First-principles data

Q: What does CHGNet 0.3.0 (machine-learned potential) give for NbRh (P4/mmm)?
A: The lowest optical phonon frequency at Γ (imaginary shown as negative) is 51.57 1/cm.